DFT results

Q: What does r²SCAN+rVV10 with independent particles and r²SCAN+rVV10's gap give for As2 Cs1 Cu3 K2 [R$\bar{3}$m] (gap: own, wavelength: 589, thickness: 500)?
A: The spread of the onset of absorption between polarisations is 0.32 eV, the absorption coefficient at 589 nm is 21.30 per μm, the limiting solar efficiency of a film 500 nm thick is 30.9 % and the electronic permittivity by independent particles is 8.14.